Computed values

- Bi2GaAsTe6 [R3], temperature: 900, bands: hse06, carriers: holes, doping: 19: AMSET without the carriers' screening of phonons (r2SCAN's bands fitted to HSE06's, with spin-orbit coupling) 1/τ_POP (holes, pure crystal, 900 K) 138.2 per ps, Seebeck coefficient calculated with AMSET at 900 K and a hole concentration of 10¹⁹ cm⁻³ 150 μV/K